Computed values

We ran r²SCAN on Sc4NiBi2 (I4/mcm) and found that its unit cell volume (Z = 4) is 660.5 Å³. We ran r²SCAN on RbFeNpN3 (P-1) and found that its unit cell volume is 221.6 Å³ and its number of atoms in the cell is 12. When Ti2CuAl3 (R-3m) is calculated with HSE, the unit cell volume (hexagonal axes, Z = 3) is 273.3 Å³. We ran HSE03 on Ti4Mo (I4/m) and found that its unit cell volume is 168.4 Å³ and its number of atoms in the cell is 10. We ran MACE-MPA-0 (machine-learned potential) on HfPd3Zn2 (P4/mmm) and found that its unit cell volume is 95.46 Å³ and its number of formula units Z is 1. When Mg3RhSn (Cmcm) is calculated with r²SCAN, the unit cell volume (Z = 4) is 389.6 Å³ and the volume per atom is 19.48 Å³. We ran MACE-MPA-0 (machine-learned potential) on RhCoNi2Ag2 (Cm) and found that its unit cell volume (Z = 2) is 167.4 Å³ and its volume per atom is 13.95 Å³. When L10 TiGa (P4/mmm) is calculated with LDA, the unit cell volume (Z = 1) is 29.34 Å³. When Mn2Ni4HgGe (R-3m) is calculated with GGA-PBE, the unit cell volume (hexagonal axes) is 315.1 Å³ and the number of atoms in the cell is 24. We ran GGA-PBEsol on InAlP2 (P-4m2) and found that its unit cell volume is 90.84 Å³, its number of formula units Z is 1 and its volume per atom is 22.71 Å³. When ordered AlAs0.75Sb0.25 (Pmm2) is calculated with GFN1-xTB (tight binding), the unit cell volume is 180.1 Å³ and the number of atoms in the cell is 8. When Ni6Au3ZnCu2 (C2/m) is calculated with PET-OMat-S (machine-learned potential), the unit cell volume (24 atoms) is 310.1 Å³.